Simulation summary

Ca2In in Pnma, No. 62 by derived from the RPA on formation and cohesion (on r²SCAN's orbitals) -> energy of formation of the compound per atom of calcium at the RPA level -0.54 eV